| compound | symmetry | method | remark | net magnetic moment [μB per formula unit] |
|---|---|---|---|---|
| Fe<sub>4</sub>Co<sub>3</sub> | C2/m | DFT-r2SCAN | - | 16.9 |
| TaBr<sub>3</sub> | P-62m | r2SCAN+rVV10 | - | 0.00 |
| B2 CoAl | - | rev-vdW-DF2 | - | 0.00 |
| Na<sub>2</sub>CeSbS<sub>4</sub> | P2/m | DFT-r2SCAN | - | 0.00 |
| KCuS | Pnma | DFT-r2SCAN | - | 0.00 |
| GdN | Fm-3m | BLYP | in its own antiferromagnetic order | 0.00 |
| Se<sub>8</sub>S | C2 | r2SCAN+rVV10 | - | 0.00 |
| NaVSi<sub>2</sub>O<sub>6</sub> | C2/c | r2SCAN+U | in its own antiferromagnetic order | 0.00 |
| TeSO<sub>4</sub> | Cc | DFT-HSE06 | - | 0.00 |
| PbLuAuSe<sub>3</sub> | C2/m | rev-vdW-DF2 | - | 0.00 |
| SrCoGe<sub>2</sub>O<sub>6</sub> | P-31m | r2SCAN+U | the magnetic order is undecided | 3.0 |
| Y<sub>2</sub>Mn<sub>3</sub>CoSn<sub>4</sub> | P-4m2 | DFT-r2SCAN | another spin order may be lower | 13.06 |
| Cr3WO6 | R-3 | r2SCAN+U | - | 12.0 |
| Ti3B5O | P-3m1 | DFT-r2SCAN | the magnetic order is undecided | 0.2 |
| brownmillerite Ca<sub>2</sub>FeAlO<sub>5</sub> | - | r2SCAN+U | - | 0.00 |
| Mn<sub>2</sub>SeS | R-3m | DFT-r2SCAN | - | 0.00 |